Task: estimate the DFT-r2SCAN result for MnGaB in Cmmm.
Answer: volume of the conventional unit cell 140.0 Å³, number of atoms in the cell 12 and volume per atom 11.67 Å³

Q: What does DFT-PBEsol give for Pd8Tl in I4/mmm?
A: The volume of the conventional unit cell (18 atoms) is 273.5 Å³.

Task: estimate the rVV10 result for C5H8NO3PTe in P2_1/c.
Answer: volume of the conventional unit cell (76 atoms) 882.3 Å³

Q: What does r2SCAN+SOC give for La2Au4Zn2AlGa in C222?
A: The volume of the conventional unit cell (20 atoms) is 416.9 Å³.

Task: estimate the r2SCAN+SOC result for Ba2SrCaCu in P4/mmm.
Answer: volume of the conventional unit cell 241.7 Å³ and number of formula units Z 1

Q: What does DFT (LDA) give for ordered Hg0.5Zn0.5S in P3m1?
A: The volume of the conventional unit cell (4 atoms) is 86.22 Å³.

Q: What does rev-vdW-DF2+U give for ZrTiGe2O8 in Immm?
A: The volume of the conventional unit cell is 261.0 Å³ and the number of formula units Z is 2.

Q: What does DFT-PBEsol give for YSc5N6 in P2/m?
A: The volume of the conventional unit cell (12 atoms) is 140.1 Å³.

Task: estimate the DFT-HSE06 result for LiSi2N3 in Cmc2_1.
Answer: volume of the conventional unit cell (Z = 4) 231.6 Å³

Q: What does DFT (LDA) give for V6CuNi in Pm-3?
A: The volume of the conventional unit cell is 96.39 Å³, the number of atoms in the cell is 8 and the volume per atom is 12.05 Å³.

Task: estimate the PET-OMat-S (machine-learned potential) result for TaWZr2C4 in Pmm2.
Answer: volume of the conventional unit cell (8 atoms) 97.49 Å³ and volume per atom 12.19 Å³

Q: What does SG4 give for Ni3HgAl2 in P4/mmm?
A: The volume of the conventional unit cell is 76.86 Å³, the number of formula units Z is 1 and the volume per atom is 12.81 Å³.

Task: estimate the DFT-PBEsol result for ZrTiPd2Si2 in P-4m2.
Answer: volume of the conventional unit cell 104.2 Å³ and number of formula units Z 1

Q: What does DFT-r2SCAN give for TaTi3 in I4/mmm?
A: The volume of the conventional unit cell is 140.5 Å³ and the number of formula units Z is 2.

Q: What does r2SCANh give for KAg2SbS3 in P-1?
A: The volume of the conventional unit cell is 703.6 Å³ and the number of formula units Z is 4.

Q: What does DFT-PBEsol give for elemental ruthenium in Fmm2?
A: The volume of the conventional unit cell is 161.6 Å³ and the number of atoms in the cell is 12.